Calculated properties

| Crystal | Symmetry | Case | Theory | Remark | Result |
|---|---|---|---|---|---|
| Na(CH4ON2)Cl·H2O | C2 | - | r2SCAN+rVV10 | - | average Bader charge of Na 0.89 e; average Bader charge of C 2.04 e; average Bader charge of O -1.30 e; average Bader charge of N -1.32 e; average Bader charge of H 0.51 e; average Bader charge of Cl -0.79 e |
| MnRhCuAl2 | I4mm | - | r²SCAN | - | D_calc 6.82 g/cm³; decomposition energy ΔEd (compound minus competing phases) 69 meV/atom; E_coh 4.51 eV/atom; DOS at the Fermi level 0.46 per eV per atom |
| Y2TiPt4Ga3 | P-4m2 | - | r²SCAN | - | zz component of the Y electric-field-gradient tensor in its principal axis system 3.86 ×10²¹ V/m²; EFG asymmetry parameter η at the Y site 0.62; zz component of the Ti electric-field-gradient tensor in its principal axis system 0.31 ×10²¹ V/m²; EFG asymmetry parameter η at the Ti site 0.00; absolute value of the nuclear quadrupole coupling constant of titanium 1.86 MHz; highest nuclear quadrupole resonance frequency of titanium 0.398 MHz |
| Ba2Pd6PtSb | C2/m | - | r²SCAN | - | volume per atom 22.8 Å³/atom |
| Pmmn CuTe(001) on F-43m SiGe(110) | - | - | r2SCAN+rVV10 | - | shortest nearest-neighbor distance across the interface 2.61 Å; interfacial dipole -0.01 eV |
| WIrCu | P4/nmm | - | HSE06 | - | calculated VBM–CBM gap 0.00 eV |
| LuTiZr6 | P-6m2 | - | PBEsol | - | E_f 0.03 eV/atom |
| Tl2BaMoBr8 | P2/m | - | HSE06 | - | calculated energy gap for one spin direction 2.57 eV |
| Er2Co(SO4)2(TeO3)2 | P-1 | - | r2SCAN+U | - | zz component of the S electric-field-gradient tensor in its principal axis system 1.70 ×10²¹ V/m²; EFG asymmetry parameter η at the S site 0.68; absolute value of the nuclear quadrupole coupling constant of sulfur 2.85 MHz; highest nuclear quadrupole resonance frequency of sulfur 1.53 MHz |
| LiPa3O8 | Pm-3m | - | HSE06 | - | calculated VBM–CBM gap 4.13 eV |
| Ba2Pt3AgZn4 | P-4m2 | - | r²SCAN | - | volume-normalized absorption cross section of a small nanosphere in water (400–700 nm) 22 μm²/μm³; volume-normalized absorption cross section of a small nanosphere in water (700–1350 nm) 5.3 μm²/μm³ |
| Cd3Zn4S3Te4 | R3m | point defect Bi_S (site 2 of 3), 1 in 9 | GAM | doubtful: the moment doesn't fit the electron count, so bands are partly filled on this k-mesh | calculated width of the largest electronic gap close to EF 0.243 eV; calculated HOMO-LUMO energy gap ΔEHL 0.000 eV |
| PdGe4 | Ccce | - | r²SCAN | - | orbital-resolved DOS at EF for Pd 4d (eV⁻¹ per Pd atom) 0.16; orbital-resolved DOS at EF for Ge 4s (eV⁻¹ per Ge atom) 0.051; orbital-resolved DOS at EF for Ge 4p (eV⁻¹ per Ge atom) 0.25 |
| half-Heusler ZrNiGe | - | temperature: 300 | r²SCAN | - | lattice thermal conductivity along the c axis at 300 K (BTE, r2SCAN) 20.52 W m-1 K-1; κL(isotopically pure)/κL(natural) − 1 (r2SCAN, 300 K) 19.1 % |
| TaAsO4 | P-1 | - | r²SCAN | - | Fröhlich coupling constant α for electrons 2.88; conduction-band polaron binding energy 227 meV; hole Fröhlich coupling constant 3.56; polaron binding energy Ep (holes) 286 meV |
| Na2NpO2Br4 | C2/m | - | r2SCAN+rVV10 shifted to the HSE06 gap | - | static index of refraction (electronic only) 1.86; optical dielectric constant 3.45; refractive index at a wavelength of 589 nm 1.93; long-wavelength birefringence 0.129; Δn(589 nm) 0.204; photon energy at which the direct absorption coefficient reaches 1 μm⁻¹ 2.96 eV |
| LiIO3 | P63 | - | r²SCAN | - | Fröhlich coupling constant α for electrons 2.34; conduction-band polaron binding energy 160 meV; e⁻ polaron eff. mass 1.6 m0; mean energy of the longitudinal polar phonons 66 meV |
| CuScTe2 | C2/m | holes | HSE06 + spin-orbit coupling | - | highest power factor normalised by the relaxation time at 300 K 4.3 ×10¹⁰ W/(m K² s); highest power factor normalised by the relaxation time at 600 K 13 ×10¹⁰ W/(m K² s); highest power factor normalised by the relaxation time at 900 K 24 ×10¹⁰ W/(m K² s) |
| CaPd2Ag4 | I4/mmm | neutral Ag-on-Pd antisite, 28-atom cell | r²SCAN | - | mean outward displacement of first-shell atoms from the defect site 0.019 Å; largest host-atom relaxation distance 0.024 Å |
| Y2ScCrS6 | P21/c | - | r²SCAN | - | pressure coefficient of the band gap dE_g/dP -1.7 meV/GPa; calculated dE_g/d ln V 0.14 eV; calculated dE_g^dir/d ln V 0.14 eV; d ln M/d ln V 0.29; incompressibility K 84.5 GPa |
| Pnma TiSi(001) on C2/m In2Si2O7(110) | - | - | r2SCAN+rVV10 | this method failed a lab check: work of separation | interface separation energy 1.80 J m-2 |
| HoScMg | Pnma | (210) facet | PBEsol | - | WF 3.50 eV |
| CaNi5Sn | Pnma | - | r²SCAN | - | E_f -0.17 eV/atom |
| Ag2HgSnTe2S2 | C2 | mobile holes (h⁺) | HSE06 + spin-orbit coupling | - | thermopower at 300 K for a doping level of 1e+18 cm⁻³ 398 μV K⁻¹; thermopower at 300 K for a doping level of 1e+19 cm⁻³ 224 μV K⁻¹; thermopower at 300 K for a doping level of 1e+20 cm⁻³ 119 μV K⁻¹; thermopower at 300 K for a doping level of 1e+21 cm⁻³ 62 μV K⁻¹ |
| Au2Cu | Cmcm | +2% biaxial strain in the (001) plane | PBEsol | - | volume per atom 15.4 Å³/atom |
| TiV3S8 | P63mc | - | r²SCAN | - | zz component of the Ti electric-field-gradient tensor in its principal axis system 0.27 ×10²¹ V/m²; EFG asymmetry parameter η at the Ti site 0.00; absolute value of the nuclear quadrupole coupling constant of titanium 1.64 MHz; highest nuclear quadrupole resonance frequency of titanium 0.352 MHz; zz component of the V electric-field-gradient tensor in its principal axis system -2.69 ×10²¹ V/m²; EFG asymmetry parameter η at the V site 0.07 |
| Na2WO4 | Fd-3m | - | r2SCAN0 | - | calculated smallest direct band-gap energy Eg,dir 7.99 eV |
| TaMn2B4 | Immm | - | r²SCAN | - | D_calc 8.98 g/cm³; decomposition energy ΔEd (compound minus competing phases) -13 meV/atom; E_coh 6.17 eV/atom; DOS at the Fermi level 0.24 per eV per atom |
| Sr3Ge5 | P-62m | - | r²SCAN | - | orbital-resolved DOS at EF for Sr 4d (eV⁻¹ per Sr atom) 0.41; orbital-resolved DOS at EF for Ge 4s (eV⁻¹ per Ge atom) 0.019; orbital-resolved DOS at EF for Ge 4p (eV⁻¹ per Ge atom) 0.28 |
| α-SnSe | Pnma | - | r2SCAN + spin-orbit coupling | The undoped crystal's own electrons and holes change the coefficient by 10 μV/K or more up to 10¹⁸ per cm³ at 900 K, and the second set's often at heavier doping and lower temperature too. Those values hang on the gap, and on giving electrons and holes the same relaxation time. r2SCAN usually makes a gap too narrow. HSE06 gives these bands a gap of 1.01 eV | S (undoped, 600 K) -236 μV K⁻¹; S (undoped, 900 K) -227 μV K⁻¹ |
| Fr2Hf(BO3)2 | R-3m | - | r²SCAN | - | absolute value of the nuclear quadrupole coupling constant of oxygen 4.11 MHz; highest nuclear quadrupole resonance frequency of oxygen 1.12 MHz |
| CaNb2O6 | P-3 | gap: HSE06, wavelength: 589, thickness: 500 | r²SCAN | - | calculated Kane parameter Ep for the transition across the lowest direct bandgap 0.22 eV |